DFT results

Formula & Symmetry & Method & Result & experimental value \\
\hline
SrPt2 & Fd-3m & r²SCAN & position of the strongest Raman peak 150 cm^-1 & - \\
Ca3AlAs3 & Pnma & r²SCAN & position of the strongest Raman peak 352 cm^-1; integrated intensity of the strongest Raman line as a percentage of the total 23; Raman efficiency of the strongest peak 940 ×10⁻⁹ per cm per sr; Raman scattering efficiency integrated over the whole spectrum 4100 ×10⁻⁹ per cm per sr; average electronic dielectric constant 8.44 & - \\
rubidium hexafluoroplatinate(IV) & P-3m1 & r²SCAN & position of the strongest Raman peak 586 cm^-1; integrated intensity of the strongest Raman line as a percentage of the total 36; Raman efficiency of the strongest peak 100 ×10⁻⁹ per cm per sr; Raman scattering efficiency integrated over the whole spectrum 290 ×10⁻⁹ per cm per sr; average electronic dielectric constant 2.37 & - \\
lanthanum oxycarbonate & C2/c & r²SCAN & position of the strongest Raman peak 345 cm^-1; integrated intensity of the strongest Raman line as a percentage of the total 18; Raman efficiency of the strongest peak 89 ×10⁻⁹ per cm per sr; Raman scattering efficiency integrated over the whole spectrum 510 ×10⁻⁹ per cm per sr; average electronic dielectric constant 3.62 & - \\
magnesium indium telluride & I-4 & r²SCAN+rVV10 and r²SCAN & position of the strongest Raman peak 95 cm^-1; integrated intensity of the strongest Raman line as a percentage of the total 50; Raman efficiency of the strongest peak 10000 ×10⁻⁹ per cm per sr; Raman scattering efficiency integrated over the whole spectrum 21000 ×10⁻⁹ per cm per sr; average electronic dielectric constant 7.54 & - \\
Hg3AsSe4Br & P63mc & r²SCAN+rVV10 and r²SCAN & position of the strongest Raman peak 163 cm^-1; integrated intensity of the strongest Raman line as a percentage of the total 33; Raman efficiency of the strongest peak 7600 ×10⁻⁹ per cm per sr; Raman scattering efficiency integrated over the whole spectrum 23000 ×10⁻⁹ per cm per sr; average electronic dielectric constant 8.33 & - \\
sodium borohydride & P42/nmc & r²SCAN & position of the strongest Raman peak 2394 cm^-1; integrated intensity of the strongest Raman line as a percentage of the total 58; Raman efficiency of the strongest peak 330 ×10⁻⁹ per cm per sr; Raman scattering efficiency integrated over the whole spectrum 570 ×10⁻⁹ per cm per sr; average electronic dielectric constant 2.47 & - \\
zinc sulfide & P3m1 & r²SCAN & position of the strongest Raman peak 272 cm^-1; integrated intensity of the strongest Raman line as a percentage of the total 20; Raman efficiency of the strongest peak 7.8 ×10⁻⁹ per cm per sr; Raman scattering efficiency integrated over the whole spectrum 39 ×10⁻⁹ per cm per sr; average electronic dielectric constant 5.41 & ZnS (zincblende, F-43m): electronic permittivity 5.14 \\
CuBSeS & Cc & r²SCAN & position of the strongest Raman peak 316 cm^-1; integrated intensity of the strongest Raman line as a percentage of the total 13; Raman efficiency of the strongest peak 490 ×10⁻⁹ per cm per sr; Raman scattering efficiency integrated over the whole spectrum 3700 ×10⁻⁹ per cm per sr; average electronic dielectric constant 8.36 & - \\
CaCu5-type ThIr5 & - & r²SCAN & position of the strongest Raman peak 84 cm^-1 & - \\
Ag2GeSeS2 & Cmc21 & r²SCAN & position of the strongest Raman peak 388 cm^-1; integrated intensity of the strongest Raman line as a percentage of the total 32; Raman efficiency of the strongest peak 11000 ×10⁻⁹ per cm per sr; Raman scattering efficiency integrated over the whole spectrum 34000 ×10⁻⁹ per cm per sr; average electronic dielectric constant 7.89 & - \\
CdSiN2 & I-42d & r²SCAN & position of the strongest Raman peak 587 cm^-1; integrated intensity of the strongest Raman line as a percentage of the total 62; Raman efficiency of the strongest peak 77 ×10⁻⁹ per cm per sr; Raman scattering efficiency integrated over the whole spectrum 120 ×10⁻⁹ per cm per sr; average electronic dielectric constant 5.35 & - \\